First-principles data

| Compound | Space group | Theory | Remark | Magnetic moment [μB/formula unit] |
|---|---|---|---|---|
| TaS2 | P63/mmc, #194 | r²SCAN | the magnetic order is undecided | 0.7 |
| Ti2SnO5 | P21/c, #14 | r²SCAN | - | 0.00 |